DFT results

* C6H24B2CrN2 (C2/c): HSE06 hybrid DFT computed least direct gap 4.47 eV
* RbTiI3 (C2/m): HSE06 hybrid DFT computed least direct gap 2.48 eV, computed band gap with spin-orbit coupling 2.41 eV
* BaTiO3 (C2/m): HSE06 hybrid DFT computed least direct gap 5.44 eV, computed band gap with spin-orbit coupling 5.35 eV; vs measured: BaTiO3 (perovskite): band gap 3.2 eV (approximate, undoped); BaTiO3 (tetragonal, P4mm): smallest direct gap 3.05 eV (single crystal, 298 K, from k^2 extrapolation, optical absorption edge)
* Ag2ZnGeTe4 (I-4): HSE06 hybrid DFT computed least direct gap 0.86 eV, computed band gap with spin-orbit coupling 0.63 eV
* C8H8Cl4N4Zn (Cmcm): r2SCAN+rVV10 computed least direct gap 3.32 eV
* TbInO3 (P63cm), at the r2SCAN geometry: CAM-B3LYP (remark: 4f levels left out) computed least direct gap 6.83 eV
* Ga4TiO8 (C2/m): HSE06 hybrid DFT computed least direct gap 4.27 eV
* NaSr2OsO6 (P-1): HSE06 hybrid DFT computed least direct gap 0.75 eV
* LiTiCoH6 (F-43m): HSE06 hybrid DFT computed least direct gap 0.19 eV
* Cs2Ca2NpS6 (C2/m): HSE06 hybrid DFT computed least direct gap 1.89 eV
* Nb2CoIrGe2 (Pm): r2SCAN meta-GGA computed least direct gap 0.98 eV, computed band gap with spin-orbit coupling 0.91 eV
* BaAgPuS3 (Cmcm): HSE06 hybrid DFT computed least direct gap 1.83 eV
* Ba6Se5S (C2/m): HSE06 hybrid DFT computed least direct gap 3.06 eV, computed band gap with spin-orbit coupling 2.70 eV, computed least direct gap with spin-orbit coupling 2.89 eV
* CsCo2PuCl8 (R32): r2SCAN+U computed least direct gap 1.69 eV, computed band gap with spin-orbit coupling 1.27 eV
* Ac2GeMoO8 (I-4): HSE06 hybrid DFT computed least direct gap 3.97 eV, computed band gap with spin-orbit coupling 3.85 eV, computed least direct gap with spin-orbit coupling 3.90 eV
* Ba2CeThN4 (P2/m): HSE06 hybrid DFT computed least direct gap 0.94 eV, computed band gap with spin-orbit coupling 0.62 eV, computed least direct gap with spin-orbit coupling 0.62 eV